Simulation summary

| Formula | Symmetry | System | Method | Remark | Result | measured |
|---|---|---|---|---|---|---|
| Sc$_2$Au$_3$Al$_5$ | Cmc2$_1$, no. 36 | - | DFT-r2SCAN | - | Fermi-level DOS including spin-orbit effects 0.28 per eV per atom | - |
| Na$_2$LiGaAs$_2$ | Cmce, no. 64 | temperature: 300 K | DFT-r2SCAN | - | phonon frequency at which cumulative κ$_{lat}$ reaches 50% of the total 53 1/cm; phonon frequency at which cumulative κ$_{lat}$ reaches 90% of the total 103 1/cm | - |
| HgMnTe$_2$ | R3m, no. 160 | - | r2SCAN+SOC | - | MAE density 2.36 MJ/m³; magnetic anisotropy ΔE 1.6 meV per magnetic atom; magnetocrystalline anisotropy field μ₀H_A 17 T; hardness parameter κ 4.93; upper limit of the energy product 24 kJ/m³; magnetic polarization J (spin only) 0.35 T | - |
| Ta(111)/cubic HfO$_2$(111) interface | - | - | r2SCAN+rVV10 | - | closest atomic contact across the interface 1.98 Å; dipole potential step across the interface -0.19 eV | - |
| B2 RuAl | Pm$\bar{3}$m, no. 221 | Cd at the Ru position, sublattice concentration 1/16 | r2SCAN+rVV10 | - | substitution energy 0.92 eV | - |
| BrCl | Cmcm, no. 63 | - | r2SCAN+rVV10 | - | effective electron mass in the c direction 1.1 m₀; electron m* (∥ b) 1.8 m₀; electron effective mass along a 7.1 m₀ | - |
| ZnSnAs$_2$ | Amm2, no. 38 | - | DFT-HSE06 | - | computed band gap 0.17 eV | ZnSnAs2 (sphalerite): band gap 0.7 eV (298 K, high-temperature form, approximate) |
| Ge in place of Ga at the interface of Pd(001) on GaN(0001) | - | 1.42×10¹⁴ per cm² | DFT-r2SCAN | a lone dopant may differ; an idealized interface; this method failed its lab check on Si and Ge | electron Schottky barrier height shift, doped minus undoped -0.07 eV | - |